formula & space group & method & result & measured \\
\hline
Al$_3$GaIn$_4$Ba$_2$ & P-4m2 & r2SCAN & shear modulus 24.4 GPa; modulus of elasticity in tension 62.3 GPa; Poisson's coefficient ν 0.28; mass per unit volume 5.51 g/cm³; B 46.3 GPa & - \\
Cd$_5$OS$_4$ & I-4m2 & r²SCAN+D4 & shear modulus 16 GPa; modulus of elasticity in tension 44 GPa & - \\
Cu$_4$CoSc$_5$ & P4/mmm & r2SCAN & shear modulus 46.2 GPa; modulus of elasticity in tension 119 GPa; Poisson's coefficient ν 0.29; mass per unit volume 5.35 g/cm³; B 96.0 GPa; universal anisotropy factor A$_U$ 0.09 & - \\
AuAg$_2$F & R3m & r2SCAN & shear modulus 23 GPa; modulus of elasticity in tension 65 GPa & - \\
RhTc2O6 & P42/mnm & r2SCAN & shear modulus 89 GPa; modulus of elasticity in tension 240 GPa & - \\
Li2SrSnS4 & I-42m & r2SCAN & shear modulus 21.8 GPa; modulus of elasticity in tension 55.7 GPa; Poisson's coefficient ν 0.28; mass per unit volume 3.23 g/cm³; B 39.8 GPa; universal anisotropy factor A$_U$ 0.40 & density = 3.296 g/cm³ (tetragonal, calculated from X-ray cell) \\
PrTeCl & P4/nmm & r²SCAN+rVV10 & shear modulus 33.0 GPa; modulus of elasticity in tension 84.9 GPa; Poisson's coefficient ν 0.28; mass per unit volume 6.09 g/cm³; B 65.7 GPa; universal anisotropy factor A$_U$ 0.30 & - \\
HfNiAl & P-62m & r2SCAN & shear modulus 84.3 GPa; modulus of elasticity in tension 215 GPa; Poisson's coefficient ν 0.27; mass per unit volume 9.48 g/cm³; B 158 GPa; universal anisotropy factor A$_U$ 1.1 & - \\
Ga$_3$Ni$_{20}$B$_6$ & Fm-3m & r2SCAN & shear modulus 89.1 GPa; modulus of elasticity in tension 238 GPa; Poisson's coefficient ν 0.33; mass per unit volume 8.55 g/cm³; B 238 GPa; universal anisotropy factor A$_U$ 0.01 & - \\
Hf2Ge & I4/mcm & PBEsol & shear modulus 99 GPa; modulus of elasticity in tension 241 GPa & - \\
NbMnLaCaO$_6$ & P2$_1$ & r²SCAN+U & shear modulus 65 GPa; modulus of elasticity in tension 170 GPa & - \\
AgCu$_3$Li$_2$ & R-3m & r2SCAN & shear modulus 34 GPa; modulus of elasticity in tension 90 GPa & - \\